DFT results

Within HSE06, the N–H complex (N(As)–H(i)) in zinc-blende GaAs in F-43m, cubic (remark: the host may rearrange around N_As–H_i(-1); shallow levels aren't counted) is found to have a lowest stable charge of -1 e.
Within HSE06, the La–vacancy complex (La(Ca)–V(Ca)) in fluorite CaF2 (remark: shallow levels aren't counted) is found to have a lowest stable charge of -1 e.
Within HSE06, the As–vacancy complex (As(Ge)–V(Ge)) in rutile GeO2 (remark: As_Ge–v_Ge can rearrange into a lower defect; shallow levels aren't counted) is found to have a lowest stable charge of -3 e.
N on O's site next to interstitial H in alpha-Al2O3 in R-3c was studied in HSE06 (remark: shallow levels aren't counted), where its lowest stable charge equals -2 e.
Within HSE06, the Te–Te complex (Te(As)–Te(As)) in cubic AlAs (remark: the host may rearrange around Te_As–Te_As(0); shallow levels aren't counted) is found to have a lowest stable charge of 0 e.
The N–H complex (N(Te)–H(i)) in zinc-blende ZnTe was studied in HSE06 (remark: the host may rearrange around N_Te–H_i(-2); shallow levels aren't counted), where its lowest stable charge equals -2 e.
Within HSE06, the Al–Ge complex (Al(Si)–Ge(Si)) in β-Si3N4 in P6_3/m, hexagonal (remark: Al_Si–Ge_Si(-3) has rearranged away from the named sites; some electrons of Al_Si–Ge_Si(-3) may be the host's own; shallow levels aren't counted) is found to have a lowest stable charge of -3 e.
Within HSE06, a Sc-site vacancy (V(Sc)) in cubic Sc2O3 in Ia-3, cubic (remark: shallow levels aren't counted) is found to have a lowest stable charge of -3 e.